Computed values

Within r2SCAN+rVV10, monoclinic Sr$_{3}$S$_{2}$Cl$_{2}$ in C2/m is found to have a hull distance of 94 meV per atom, an E$_{coh}$ of 4.67 eV/atom and a density of 3.00 g cm⁻³.
monoclinic In$_{2}$Rb$_{2}$Sb$_{2}$O in C2/m was studied in r2SCAN+rVV10, where its hull distance equals 26 meV per atom, its E$_{coh}$ equals 3.05 eV/atom, its density equals 5.12 g cm⁻³ and its ΔH$_{f}$ (incl. SOC) equals -0.848 eV/atom.
Within r2SCAN+rVV10, orthorhombic HgYKSe$_{3}$ in Cmcm is found to have a hull distance of 41 meV per atom, an E$_{coh}$ of 3.77 eV/atom, a density of 5.59 g cm⁻³ and a ΔH$_{f}$ (incl. SOC) of -1.425 eV/atom.
Within r2SCAN+rVV10, rhombohedral CdK$_{4}$P$_{2}$ in R$\bar{3}$m is found to have a hull distance of 0.0 meV per atom, an E$_{coh}$ of 2.19 eV/atom and a density of 2.22 g cm⁻³.
ScNb3Se6 in P63/mcm was studied in DFT (r2SCAN), where its hull distance equals 0.0 meV per atom, its E$_{coh}$ equals 5.15 eV/atom and its density equals 6.17 g cm⁻³.
Within r2SCAN+rVV10, tetragonal LaTlCs$_{2}$O$_{4}$ in I$\bar{4}$ is found to have a hull distance of 82 meV per atom, an E$_{coh}$ of 4.38 eV/atom, a density of 6.07 g cm⁻³ and a ΔH$_{f}$ (incl. SOC) of -1.930 eV/atom.
Within r2SCAN+U, monoclinic Co$_{2}$Ni$_{5}$Li$_{5}$O$_{12}$ in C2 is found to have a hull distance of 42 meV per atom and a density of 5.27 g cm⁻³.
Within DFT (r2SCAN), triclinic Cs$_{2}$Sb$_{2}$O$_{5}$ in P1 is found to have a hull distance of 31 meV per atom, an E$_{coh}$ of 3.94 eV/atom, a density of 4.77 g cm⁻³ and a ΔH$_{f}$ (incl. SOC) of -1.636 eV/atom.
Within r2SCAN+rVV10, monoclinic K$_{4}$HCl$_{2}$F in P2/m is found to have a hull distance of 32 meV per atom, an E$_{coh}$ of 3.12 eV/atom and a density of 2.06 g cm⁻³.
Within r2SCAN+U, YbFeTeO6 in P-31c is found to have a hull distance of 2 meV per atom, a density of 6.86 g cm⁻³ and a ΔH$_{f}$ (incl. SOC) of -2.067 eV/atom.
Within DFT (r2SCAN), monoclinic HgMgNaF$_{5}$ in C2/c is found to have a hull distance of 88 meV per atom, an E$_{coh}$ of 3.67 eV/atom, a density of 4.91 g cm⁻³ and a ΔH$_{f}$ (incl. SOC) of -2.707 eV/atom.
triclinic OsAgRbCl$_{6}$ in P1 was studied in r2SCAN+rVV10, where its hull distance equals 60 meV per atom, its E$_{coh}$ equals 3.31 eV/atom, its density equals 4.09 g cm⁻³ and its ΔH$_{f}$ (incl. SOC) equals -1.046 eV/atom.
Li2ZnPdF8 in Cmmm was studied in DFT (r2SCAN), where its hull distance equals 42 meV per atom, its E$_{coh}$ equals 3.64 eV/atom and its density equals 4.20 g cm⁻³.
monoclinic MnCuO$_{2}$ in C2/m was studied in r2SCAN+U, where its hull distance equals 0.0 meV per atom and its density equals 5.40 g cm⁻³. In the lab, MnCuO2 (C2/m) shows a density of 5.3 g/cm³ (crednerite).
Within DFT (r2SCAN), rhombohedral Pr$_{4}$Si$_{3}$S$_{12}$ in R3c (remark: 4f levels left out) is found to have a hull distance of 14 meV per atom and a density of 3.98 g cm⁻³. When it is measured, the density is 4.21 g/cm³ (rhombohedral, calculated from X-ray cell).
K4Na2BiAs in P-6m2 was studied in r2SCAN+rVV10, where its hull distance equals 13 meV per atom, its E$_{coh}$ equals 1.96 eV/atom, its density equals 2.87 g cm⁻³ and its ΔH$_{f}$ (incl. SOC) equals -0.505 eV/atom.